Simulation summary

Task: estimate the r²SCAN result for rhombohedral Pt3MnCa2 [R-3m, No. 166].
Answer: largest spin moment within a sphere 3.93 μB

Q: What does r²SCAN give for hexagonal CrN [P6_3/mmc, No. 194]?
A: The largest spin moment within a sphere is 2.19 μB and the best other order less best altermagnet is -353 meV per magnetic atom.
Experimentally, CrN (phase not stated) has an ordered moment of 2.36 μB (for Cr, 4.2 K, low-temperature distorted phase, neutron diffraction).

Task: estimate the r2SCAN+U result for calcite-type CoCO3.
Answer: largest spin moment within a sphere 2.64 μB, mean spin splitting in the top 1 eV of filled states 0.050 eV, mean spin splitting in the bottom 1 eV of empty states 0.013 eV and best other order less best altermagnet 2.6 meV per magnetic atom

Q: What does r²SCAN give for FeRu4Ga3 [P4/mmm]?
A: The largest spin moment within a sphere is 3.11 μB.